Simulation summary

According to DFT (PBEsol), RhPS (space group P213) has a cell volume V of 177.0 Å³ and a number of atoms in the cell of 12.
According to MACE-MPA-0 (machine-learned potential), Rh₃Co (space group Pm3̄m, no. 221) has a cell volume V of 54.48 Å³ and a number of atoms in the cell of 4.